{"formula": "Rh2Co3Ru", "sg": "P-1", "xc": "PBEsol", "unit cell volume [Å³]": 72.29, "number of formula units Z": 1, "volume per atom [Å³]": 12.05}
{"formula": "rock-salt scandium antimonide", "xc": "PBE", "cell volume (Z = 4) [Å³]": 204.1}